Crystal; Symmetry; Case; Theory; Remark; Calculated electronic band gap [eV]; observed
BaSrB₂O₅; #1; -; DFT-HSE06; -; 5.91; -
ilmenite CdSnO3; R-3; -1.2% uniaxial strain along [1-100]; GW (G0W0@HSE06); -; 3.13; unstrained CdSnO3 (ilmenite, R-3): band gap = 3.07 eV
ScZr; #63; -; DFT-r2SCAN; -; 0.00; -
Sr₂MnTiO₆; #221; -; DFT-HSE06; -; 1.95; -
Zr2TiS3H3I3; Cm; on the lattice of Zr2TiS3H3Br3; HSE06+D3(BJ); -; 1.70; -
CaTi₂Rh₂; #139; -; DFT-r2SCAN; -; 0.00; -
Te2O2SeS; Pm; +1% biaxial strain in the (001) plane; HSE06+D3; -; 2.20; -
MgC₂; #136; under biaxial strain of +1.6% in the (001) plane; MGGAC; -; 3.28; -
SrNb₄Se₈; #12; -; DFT-HSE06; -; 0.17; -
IrOs2O6; Pbcn; -; DFT-r2SCAN; -; 0.00; -
cubic K₃AlF₆; -; under biaxial strain of +2% in the (001) plane; evGW@r2SCAN; -; 11.68; -
Ra2YUO6; I4/m; -; DFT-HSE06; -; 4.05; -
Sr₂Mg₃; #43; -; DFT-r2SCAN; -; 0.00; -
Mo₂Ru₃Ni; #156; +0.75% shear deformation between [112̄0] and [11̄00]; HISS; -; 0.00; -
NbSn₂S₅Se; #156; ε = -2.25% along [112̄0], all other strain components zero; r2SCAN+rVV10; -; 0.00; -
Mg2ZnTe3; Cc; -; HSEsol; -; 2.75; -
WAg₃; #47; -; DFT-HSE06; -; 0.00; -
Zr3W2; I4/mmm; -0.8% uniaxial strain along [001]; HSE03; -; 0.00; -
BaTa₂O₆; #55; -; GW (G0W0@r2SCAN); -; 4.88; BaTa2O6 (orthorhombic): band gap = 4.1 eV
CsCe₂CuSeS₃; #63; -; DFT-HSE06; -; 2.07; -
Rb₃WF₈; #36; -; DFT-HSE06; -; 2.04; -
hexagonal Ho₂O₃; -; -; DFT-r2SCAN; 4f levels left out; 4.79; Ho2O3 (Ia-3): band gap = 5.42 eV
UCo₅Si₃; #123; under biaxial strain of +0.75% in the (001) plane; PBEsol+SOC; -; 0.00; -
Ti₅VC₆; #164; -; DFT-HSE06; -; 0.00; -
Cs₂ZnSnTe₄; #121; -; DFT-r2SCAN; -; 1.19; -
PuMgSnH; P4/nmm; -; DFT-HSE06; -; 0.00; -
C₁₂H₂₄Si₃; #43; -; r2SCAN+rVV10; -; 4.95; -
Cs2RbRhF6; R-3; -; DFT-HSE06; -; 4.74; -
Zr₄Ni; #139; -; DFT-r2SCAN; -; 0.00; -
Li5BiS4; Immm; -; DFT-HSE06; -; 2.43; -
AuAgCu₂In; #160; -; DFT-HSE06; -; 0.00; -
In₃Al₂P₂As₃; #160; -; DFT-HSE06; -; 1.24; -